Calculated properties

According to r²SCAN, the In 3d core level of alpha′-Ag3In [Pm-3m] (reference: indium, in space group 139) has a core-level binding energy referenced to the Fermi level of 444.05 eV, a XPS chemical shift of 0.15 eV, a core-level shift in the initial-state approximation of 0.18 eV and a final-state relaxation component of ΔBE of -0.03 eV.
At the r²SCAN level, the 3d core orbital of rhodium in GdRh2B2C [I4/mmm] (reference: rhodium, in space group 225) shows a core-level binding energy referenced to the Fermi level of 306.83 eV, a XPS chemical shift of -0.37 eV, a core-level shift in the initial-state approximation of -0.77 eV and a final-state relaxation component of ΔBE of 0.40 eV.
At the r²SCAN level, the 4f core orbital of bismuth in bismuth ruthenium oxide (Bi6RuO12) [P-1] (reference: bismuth, in space group 166) shows a core-level binding energy referenced to the Fermi level of 157.21 eV, a XPS chemical shift of 0.21 eV, a core-level shift in the initial-state approximation of -0.54 eV and a final-state relaxation component of ΔBE of 0.74 eV.
According to r²SCAN, the Si 2p core level of Fe2Si [P-3m1] (reference: silicon, in space group 227) has a core-level binding energy referenced to the Fermi level of 99.47 eV, a XPS chemical shift of 0.68 eV, a core-level shift in the initial-state approximation of 0.71 eV and a final-state relaxation component of ΔBE of -0.03 eV.
According to r²SCAN, the 1s core orbital of nitrogen in δ-VN (reference: TiN, in space group 225) has a core-level binding energy referenced to the Fermi level of 396.78 eV, a XPS chemical shift of -0.39 eV, a core-level shift in the initial-state approximation of -0.14 eV and a final-state relaxation component of ΔBE of -0.25 eV.
At the r²SCAN level, the 2p core orbital of titanium in titanium telluride (Ti5Te4) [I4/m] (reference: titanium, in space group 194) shows a core-level binding energy referenced to the Fermi level of 453.22 eV, a XPS chemical shift of -0.58 eV, a core-level shift in the initial-state approximation of -0.16 eV and a final-state relaxation component of ΔBE of -0.42 eV.
According to HSE06, the 3d5/2 core orbital of germanium in scandium gold germanide (ScAuGe) [P63mc] has a core-level binding energy referenced to the Fermi level of 29.47 eV.
At the r²SCAN level, the 2p core orbital of silicon in strontium magnesium silicide (Sr11Mg2Si10) [C2/m] (reference: silicon, in space group 227) shows a core-level binding energy referenced to the Fermi level of 98.33 eV, a XPS chemical shift of -0.46 eV, a core-level shift in the initial-state approximation of -0.06 eV and a final-state relaxation component of ΔBE of -0.40 eV.
At the r²SCAN level, the 2p core orbital of vanadium in V-Mo-Al compound V5Mo4Al [P4/mmm] (reference: vanadium, in space group 229) shows a core-level binding energy referenced to the Fermi level of 512.37 eV, a XPS chemical shift of 0.27 eV, a core-level shift in the initial-state approximation of 0.26 eV and a final-state relaxation component of ΔBE of 0.01 eV.
According to HSE06, the Y 3d5/2 core level of ThSi2-type YSi2 [I41/amd] has a core-level binding energy referenced to the Fermi level of 155.46 eV.
According to r²SCAN, the 3d core orbital of germanium in scandium germanide (Sc5Ge3) [P63/mcm] (reference: germanium, in space group 227) has a core-level binding energy referenced to the Fermi level of 28.20 eV, a XPS chemical shift of -1.16 eV, a core-level shift in the initial-state approximation of -0.99 eV and a final-state relaxation component of ΔBE of -0.17 eV.
According to r²SCAN, the 3d core orbital of palladium in L12 PdCu3 (reference: palladium, in space group 225) has a core-level binding energy referenced to the Fermi level of 335.97 eV, a XPS chemical shift of 0.89 eV, a core-level shift in the initial-state approximation of 0.25 eV and a final-state relaxation component of ΔBE of 0.64 eV.